* C8H18Br4Si2 [P-1]: r²SCAN+rVV10 E_hull 43 meV/atom, atomization energy per atom 4.03 eV atom⁻¹, density ρ 2.11 g cm⁻³